Computed values

Formula, Functional, Result
Pbam Ti9Se2(010) on P6/mmm YB2(10-11), r2SCAN+rVV10, work of interfacial separation 2.49 J/m2; shortest nearest-neighbour distance across the interface 2.32 Å; junction contact potential 0.680 eV
A-site-ordered perovskite LaCu3Cr4O12, r2SCANh, electronic band gap (r2SCANh hybrid meta-GGA) 1.24 eV; r²SCANh direct–fundamental gap difference 0.15 eV